Calculated properties

With r²SCAN, we obtain for CdBaO2 (Pnma) a vibrational free energy (50 K) of 39 meV/atom, a vibrational free energy (100 K) of 35 meV/atom, a vibrational free energy (200 K) of 19 meV/atom, a vibrational free energy (298 K) of -8 meV/atom, a vibrational free energy (600 K) of -131 meV/atom and a vibrational free energy (1000 K) of -353 meV/atom.
Calculations on CdY2Ge2 (P4/mbm) with r²SCAN yield a vibrational free energy (50 K) of 25 meV/atom, a vibrational free energy (100 K) of 20 meV/atom, a vibrational free energy (200 K) of -3 meV/atom, a vibrational free energy (298 K) of -37 meV/atom, a vibrational free energy (600 K) of -185 meV/atom and a vibrational free energy (1000 K) of -441 meV/atom.
Calculations on CrNaSeS (R3m) with r²SCAN yield a vibrational free energy (50 K) of 36 meV/atom, a vibrational free energy (100 K) of 33 meV/atom, a vibrational free energy (200 K) of 18 meV/atom, a vibrational free energy (298 K) of -7 meV/atom, a vibrational free energy (600 K) of -128 meV/atom and a vibrational free energy (1000 K) of -346 meV/atom.
Calculations on WTe2 (R3m) with r2SCAN+rVV10 yield a vibrational free energy (50 K) of 26 meV/atom, a vibrational free energy (100 K) of 21 meV/atom, a vibrational free energy (200 K) of -1 meV/atom, a vibrational free energy (298 K) of -34 meV/atom, a vibrational free energy (600 K) of -180 meV/atom and a vibrational free energy (1000 K) of -433 meV/atom.
With r²SCAN, we obtain for CuSeO4 (P-1) a vibrational free energy (50 K) of 73 meV/atom, a vibrational free energy (100 K) of 71 meV/atom, a vibrational free energy (200 K) of 60 meV/atom, a vibrational free energy (298 K) of 42 meV/atom, a vibrational free energy (600 K) of -47 meV/atom and a vibrational free energy (1000 K) of -219 meV/atom.
With r2SCAN+U, we obtain for VMn2F6 (P42/mnm) a vibrational free energy (50 K) of 47 meV/atom, a vibrational free energy (100 K) of 45 meV/atom, a vibrational free energy (200 K) of 33 meV/atom, a vibrational free energy (298 K) of 12 meV/atom, a vibrational free energy (600 K) of -94 meV/atom and a vibrational free energy (1000 K) of -292 meV/atom.